Simulation summary

Within B3LYP, Ba7PdW8O32 [No. 1] is found to have a M_tot per f.u. of 0.00 μ_B.
Pt2RhCu3 [No. 123] was studied in vdW-DF2 (remark: another spin order may be lower), where its M_tot per f.u. equals 0.82 μ_B.
Pd15BeZnBi7 [No. 1] was studied in r²SCAN, where its M_tot per f.u. equals 0.00 μ_B.
Within r²SCAN, AgCuHgSnS4 [No. 82] is found to have a M_tot per f.u. of 0.00 μ_B.